Rb2BaC2O6 (space group #166)
functional: the RPA on formation and cohesion (on r²SCAN's orbitals)
formation energy by the RPA: -2.13 eV per atom

Li2Sc3AsS4 (space group R-3m)
functional: the RPA on formation and cohesion (on r²SCAN's orbitals)
remark: from grey As
formation energy by the RPA: -1.87 eV per atom